Calculated properties

PuAl3 in Pm-3m was studied in r²SCAN-L (remark: not the ground state), where its unit-cell volume equals 77.57 Å³, its number of atoms in the cell equals 4 and its volume per atom equals 19.39 Å³.

TaSb in P2₁3, #198 was studied in r2SCAN, where its unit-cell volume equals 158.9 Å³, its number of formula units Z equals 4 and its volume per atom equals 19.86 Å³.

Within r²SCAN+D3(BJ), Ba2Zn4AlGaSn2 in Amm2 is found to have a unit-cell volume of 468.8 Å³ and a number of formula units Z of 2.

CuGaSn₂O₆ in R3, #146 was studied in PBEsol, where its unit-cell volume (hexagonal axes) equals 340.2 Å³, its number of atoms in the cell equals 30 and its volume per atom equals 11.34 Å³.

LaAg7Al5 in Imm2 was studied in r2SCAN, where its unit-cell volume (26 atoms) equals 467.0 Å³.

Within r²SCAN+rVV10, C₇H₁₃BCl₃NTi in P2₁, #4 is found to have a unit-cell volume (Z = 2) of 584.0 Å³.

ZnIn₂GeN₄ in I4̄2m, #121 was studied in r2SCAN, where its unit-cell volume equals 214.7 Å³, its number of formula units Z equals 2 and its volume per atom equals 13.42 Å³.

Within EAM (force field), Co₃PtCu₈Al₂ in Pm, #6 is found to have a unit-cell volume of 174.3 Å³, a number of atoms in the cell of 14 and a volume per atom of 12.45 Å³.

Within SevenNet-l3i5 (machine-learned potential), BaPbBr in R3̄m, #166 is found to have a unit-cell volume (hexagonal axes, 18 atoms) of 715.1 Å³.

YSc₂InN₄ in R3m, #160 was studied in r2SCAN, where its unit-cell volume (hexagonal axes) equals 299.7 Å³ and its number of atoms in the cell equals 24.

Within MACE-MPA-0 (machine-learned potential), Mn4Rh4CuIr3Si4 in P-43m is found to have a unit-cell volume of 213.5 Å³ and a number of atoms in the cell of 16.

Within rev-vdW-DF2, MoSnS₂Se₂ in P3m1, #156 is found to have a unit-cell volume (Z = 2) of 260.2 Å³.